DFT results

Al₂ZnMgBa (space group Imm2, No. 44) was studied in DFT-r2SCAN, where its energy above hull equals 18 meV/atom, its cohesive energy equals 2.71 eV/atom, its states at Fermi level equals 0.42 per eV per atom, its unenhanced Sommerfeld coefficient equals 4.90 mJ/(mol K²) and its density equals 3.80 g/cm³.

Ti6Ni7Al16 (space group Fm-3m) was studied in DFT-r2SCAN, where its energy above hull equals 0.0 meV/atom, its cohesive energy equals 4.68 eV/atom, its states at Fermi level equals 0.35 per eV per atom, its unenhanced Sommerfeld coefficient equals 24.1 mJ/(mol K²) and its density equals 4.64 g/cm³.

ScCr2B4 (space group Immm) was studied in DFT-r2SCAN, where its energy above hull equals 76 meV/atom, its cohesive energy equals 5.66 eV/atom, its states at Fermi level equals 0.28 per eV per atom, its unenhanced Sommerfeld coefficient equals 4.62 mJ/(mol K²) and its density equals 4.85 g/cm³.

Within PBEsol+DMFT, Pd₃NiCo₁₂ (space group P-6m2, No. 187) is found to have an electronic heat capacity coefficient γ of 300.8 mJ/(mol K²).

Zn₃Ta₄Sc₂C₃ (space group C2/c, No. 15) was studied in DFT-r2SCAN, where its energy above hull equals 39 meV/atom, its cohesive energy equals 6.18 eV/atom, its states at Fermi level equals 0.40 per eV per atom, its unenhanced Sommerfeld coefficient equals 11.4 mJ/(mol K²), its density equals 9.72 g/cm³ and its formation energy with spin-orbit coupling equals -0.583 eV/atom.

Co3NiSe4S4 (space group C2/m) was studied in PBEsol+DMFT, where its electronic heat capacity coefficient γ equals 18.32 mJ/(mol K²).

Within r2SCAN+rVV10, K7AuH5 (space group Cmcm) is found to have an energy above hull of 56 meV/atom, a cohesive energy of 1.91 eV/atom, a states at Fermi level of 0.29 per eV per atom, an unenhanced Sommerfeld coefficient of 8.8 mJ/(mol K²), a density of 2.34 g/cm³ and a formation energy with spin-orbit coupling of -0.221 eV/atom.

FeMn₂B₂ (space group P4/mbm, No. 127) was studied in DFT-r2SCAN, where its energy above hull equals 37 meV/atom, its cohesive energy equals 5.04 eV/atom, its states at Fermi level equals 0.52 per eV per atom, its unenhanced Sommerfeld coefficient equals 6.15 mJ/(mol K²) and its density equals 6.96 g/cm³.

Within DFT-r2SCAN, GaPd₂Ba (space group R-3m, No. 166) is found to have an energy above hull of 17 meV/atom, a cohesive energy of 3.98 eV/atom, a states at Fermi level of 0.53 per eV per atom, an unenhanced Sommerfeld coefficient of 5.00 mJ/(mol K²) and a density of 7.38 g/cm³.

As measured, Bi2(SeO3)3 (phase not stated) has a standard entropy of 392 J/(mol K) (298.15 K, uncertainty 38, not a recommended value, decomposition vapour pressure). bismuth(III) selenite (Bi₂(SeO₃)₃) (space group P2₁/c, No. 14) was studied in DFT-r2SCAN, where its vibrational entropy (50 K) equals 46 J/(mol K), its vibrational entropy (100 K) equals 125 J/(mol K), its vibrational entropy (200 K) equals 256 J/(mol K), its vibrational entropy (298 K) equals 357 J/(mol K), its vibrational entropy (600 K) equals 568 J/(mol K) and its vibrational entropy (1000 K) equals 738 J/(mol K).

The (110) surface plane of AlRh₂Mg (space group P4/mmm, No. 123) (4.2 Å thin film) was studied in PBEsol+DMFT, where its electronic heat capacity coefficient γ equals 7.456 mJ/(mol K²).

SnSbTe4 (space group C2/m) was studied in r2SCAN+rVV10, where its energy above hull equals 59 meV/atom, its cohesive energy equals 2.81 eV/atom, its states at Fermi level equals 0.51 per eV per atom, its unenhanced Sommerfeld coefficient equals 7.20 mJ/(mol K²), its density equals 6.66 g/cm³ and its formation energy with spin-orbit coupling equals -0.093 eV/atom.

Within r2SCAN+rVV10, amorphous Hf₀.₇₁Al₀.₂₂Ti₀.₀₇Ox (remark: a learned potential made the glass) is found to have a vibrational entropy at 300 K of 2.26 k_B per atom and a zero-point energy of 72.6 meV/atom.

Pd₂Ni₂Ba₂Sb₃ (space group I-4m2, No. 119) was studied in PBEsol+DMFT (remark: doubtful: differences from other cells or methods may come from unequal k-meshes, smearings or other settings), where its electronic heat capacity coefficient γ equals 19.071 mJ/(mol K²).

M'-ytterbium orthotantalate (YbTaO4) was studied in DFT-r2SCAN, where its vibrational entropy (50 K) equals 9.0 J/(mol K), its vibrational entropy (100 K) equals 32.4 J/(mol K), its vibrational entropy (200 K) equals 80.4 J/(mol K), its vibrational entropy (298 K) equals 121.8 J/(mol K), its vibrational entropy (600 K) equals 211.2 J/(mol K) and its vibrational entropy (1000 K) equals 283.8 J/(mol K).

MoZrTi₂S₈ (space group P2/m, No. 10) (uniaxial strain ∥ [100]: -2.25%) was studied in PBEsol+DMFT, where its electronic heat capacity coefficient γ equals 16.57 mJ/(mol K²).

Within r2SCAN+rVV10, amorphous tin-germanium-antimony-tellurium (10 at.% Sn, 50 at.% Ge, 10 at.% Sb and 30 at.% Te) (remark: a learned potential made the glass) is found to have a vibrational entropy at 300 K of 5.17 k_B per atom and a zero-point energy of 23.4 meV/atom.

Within r2SCAN+rVV10, Hf2AsSe2 (space group R-3m) is found to have an energy above hull of 25 meV/atom, a cohesive energy of 5.74 eV/atom, a states at Fermi level of 0.28 per eV per atom, an unenhanced Sommerfeld coefficient of 3.25 mJ/(mol K²), a density of 8.59 g/cm³ and a formation energy with spin-orbit coupling of -1.368 eV/atom.

Within DFT-r2SCAN, Ni8Si2P (space group Immm) is found to have an energy above hull of 91 meV/atom, a cohesive energy of 4.92 eV/atom, a states at Fermi level of 0.47 per eV per atom, an unenhanced Sommerfeld coefficient of 12.2 mJ/(mol K²) and a density of 7.81 g/cm³.

CuRhAsO6 (space group P-31c) was studied in DFT-r2SCAN, where its energy above hull equals 101 meV/atom, its cohesive energy equals 4.15 eV/atom, its states at Fermi level equals 0.23 per eV per atom, its unenhanced Sommerfeld coefficient equals 4.77 mJ/(mol K²) and its density equals 6.23 g/cm³.

ordered SrIn₀.₅Al₀.₅ (space group Amm2, No. 38) was studied in DFT-r2SCAN, where its energy above hull equals 48 meV/atom, its cohesive energy equals 2.77 eV/atom, its states at Fermi level equals 0.55 per eV per atom, its unenhanced Sommerfeld coefficient equals 2.58 mJ/(mol K²) and its density equals 3.84 g/cm³.

Within PBEsol+DMFT, CoFeCuGe₂ (space group Pmma, No. 51) is found to have an electronic heat capacity coefficient γ of 12.005 mJ/(mol K²).

Cu₁₅Ge₄ (space group I-43d, No. 220) was studied in DFT-r2SCAN, where its energy above hull equals 15 meV/atom, its cohesive energy equals 3.88 eV/atom, its states at Fermi level equals 0.19 per eV per atom, its unenhanced Sommerfeld coefficient equals 8.6 mJ/(mol K²) and its density equals 8.84 g/cm³.

Within DFT-r2SCAN, PtIr₃La₂Sb₄ (space group P-4m2, No. 115) is found to have an energy above hull of 42 meV/atom, a cohesive energy of 5.32 eV/atom, a states at Fermi level of 0.58 per eV per atom, an unenhanced Sommerfeld coefficient of 13.7 mJ/(mol K²), a density of 11.5 g/cm³ and a formation energy with spin-orbit coupling of -0.789 eV/atom.